Simulation summary

SrCaAs2O7 (P-1) | r2SCAN meta-GGA | elastic constant (C24): -2.2 GPa | elastic constant (C25): -2.1 GPa | elastic constant (C26): -12.7 GPa | elastic constant (C34): 8.9 GPa | elastic constant (C35): -7.3 GPa | elastic constant (C36): -0.8 GPa
FrCsPtH2 (I4mm), 3/3 SL | vdW-DF2 | energy of formation: -0.4 eV/atom
Mg2GaSbN4 (Pmn21), Fe on Mg's site | r2SCAN with HSE06 band edges | transition level above valence band (+2/+1): 0.14 eV | transition level below conduction band (+2/+1): 2.50 eV | transition level above valence band (+1/0): 2.24 eV
Mg3ZnO4 (R-3m), -1% strain applied along the [0001] axis | HSE06 hybrid DFT | calculated smallest direct gap: 5.304 eV
Sr2CuO3 (Immm) | DFT (PBEsol) | density of states within about 0.4 eV of the Fermi level: 0.123 states/eV per atom
KPb2 (P63/mmc) | r2SCAN meta-GGA | mean Bader charge (K): 0.74 e | mean Bader charge (Pb): -0.37 e
wurtzite GaN (P63mc), Sn on Ga's site next to interstitial N | HSE06 hybrid DFT | binding energy (positive if they attract) (Sn_Ga(+1) + N_i(+1) → Sn_Ga–N_i(+2)): -0.90 eV | binding energy (positive if they attract) (Sn_Ga(+1) + N_i(0) → Sn_Ga–N_i(+1)): -0.23 eV | binding energy (positive if they attract) (Sn_Ga(+1) + N_i(-1) → Sn_Ga–N_i(0)): 0.53 eV
Y3CoZn2 (Pnma) | r2SCAN meta-GGA | nearest neighbours (Co–Zn): 2.40 Å | nearest neighbours (Y–Co): 2.89 Å | nearest neighbours (Y–Zn): 2.97 Å